Computed values

ScTa3Mn8 (Cm)
functional: DFT-r2SCAN
states at the Fermi level per eV per atom of its element (Sc 3d): 0.47
states at the Fermi level per eV per atom of its element (Ta 5d): 0.79
states at the Fermi level per eV per atom of its element (Mn 3d): 0.53

TaRuIrZn (No. 216)
functional: DFT-r2SCAN
states at the Fermi level per eV per atom of its element (Ta 5d): 0.027
states at the Fermi level per eV per atom of its element (Ru 4d): 0.12
states at the Fermi level per eV per atom of its element (Ir 5d): 0.089
states at the Fermi level per eV per atom of its element (Zn 3d): 0.001